zinc telluride (ZnTe) (space group P6_422, no. 181) | DFT-HSE06 | unit cell volume (6 atoms) 156.6 Å³
Ti2W10Al3Cu (space group Fmm2) | DFT-r2SCAN | unit cell volume 978.1 Å³ | number of atoms in the cell 64
vanadium digermanide (VGe2) (space group Pnma, no. 62) | MACE-MPA-0 (machine-learned potential) | unit cell volume 183.1 Å³ | number of formula units Z 4
F5K2NaRb2 (space group C2/m, no. 12) | DFT-PBEsol | unit cell volume 375.1 Å³ | number of atoms in the cell 20
Cs3I9W2 (space group R3m, no. 160) | r²SCAN+rVV10 | unit cell volume (hexagonal axes, Z = 3) 1685 Å³
stishovite (silica) | DFT-PBE | unit cell volume 48.83 Å³ | number of formula units Z 2 | volume per atom 8.138 Å³
Ca2LaMg3 (space group P4/mmm, no. 123) | DFT (LDA) | unit cell volume 179.1 Å³ | number of formula units Z 1 | volume per atom 29.85 Å³
AgCoF6Li (space group P4_2nm, no. 102) | r²SCANh | unit cell volume 211.9 Å³ | number of formula units Z 2 | volume per atom 11.77 Å³
CSi11 (space group Cm, no. 8) | MACE-MPA-0 (machine-learned potential) | unit cell volume 450.1 Å³ | number of formula units Z 2 | volume per atom 18.75 Å³
C15 ZrCo2 (space group Fd-3m) | rVV10 | unit cell volume 333.8 Å³ | number of formula units Z 8
Ba3Bi2O9Sc (space group P-3m1, no. 164) | MACE-MPA-0 (machine-learned potential) | unit cell volume 238.2 Å³ | number of atoms in the cell 15 | volume per atom 15.88 Å³
VMoF6 (space group Imma) | r²SCAN+U | unit cell volume (32 atoms) 610.2 Å³ | volume per atom 19.07 Å³